According to r2SCAN meta-GGA, Nb2Se3 (space group P21/m) has a mean separation ⟨d⟩ between selenium and its 3 closest neighbors of 2.618 Å.